Calculated properties

[r2SCAN] tetragonal CaCdN (P4/nmm), neutral vacant nitrogen site (VN): change of the net moment by a vacancy = 0.00 μB
[r2SCAN] trigonal V2Si2O9 (P-3m1), neutral vacant oxygen site (Va_O): change of the net moment by a vacancy = 2 μB
[r2SCAN] triclinic LiSi11BO24 (P1), neutral vacant lithium site (VLi): change of the net moment by a vacancy = 0.00 μB
[r2SCAN] rhombohedral LaCuO3, neutral vacant oxygen site (VO): change of the net moment by a vacancy = 0.00 μB